Simulation summary

1. Nb₀.₅Zr₀.₅C in No. 225, random solid solution: r2SCAN meta-GGA average first-neighbour Nb–C interatomic distance 2.28 angstrom, average first-neighbour Zr–C interatomic distance 2.32 angstrom
2. orthorhombic TcBiO₅ in No. 19: r2SCAN meta-GGA density ρ 5.18 g/cm³, energy relative to competing phases -7 meV/atom, energy of cohesion 4.69 eV atom⁻¹
3. a-(HfO₂)₀.₇₈(Sc₂O₃)₀.₁₃₄(Al₂O₃)₀.₀₈₅: r²SCAN+rVV10 (remark: a learned potential made the glass) density ρ 7.747 g/cm³, modulus of elasticity 152 GPa, average cation coordination number 6.17, mean bond length 2.080 angstrom, energy of formation -3.69 eV atom⁻¹
4. CdRh2O4 in Fd-3m: r2SCAN meta-GGA average on-site IFC (Cd) 143 N/m, average on-site IFC (Rh) 499 N/m, average on-site IFC (O) 240 N/m
5. trigonal LuLiSTe in No. 156: LDA (VWN) directional harmonic mean hole mass ⟨1/mh*⟩⁻¹ 0.326 mₑ
6. CuAu-ordered AlGaN2 in P-4m2: r²SCAN+D3(BJ) (remark: doubtful: it includes the strain energy of another functional's geometry) ΔH_mix relative to AlN (F-43m) and GaN (F-43m) 0.124 meV/atom
7. CuMgP2O7 in P-1: r2SCAN meta-GGA per-axis rms displacement of Cu atoms from equilibrium at 0 K 0.044 angstrom, per-axis rms displacement of Mg atoms from equilibrium at 0 K 0.051 angstrom, per-axis rms displacement of P atoms from equilibrium at 0 K 0.039 angstrom, per-axis rms displacement of O atoms from equilibrium at 0 K 0.057 angstrom
8. cubic In₂Rh in No. 225, (111) surface plane, thickness t = 10.9 Å: rMS-RPBEl DOS within ~0.2 eV of EF 0.568 states/eV per atom